Within PET-OMat-S (machine-learned potential), Cr$_{6}$FeCo$_{5}$ (No. 71) is found to have a unit cell volume (Z = 2) of 275.8 Å³.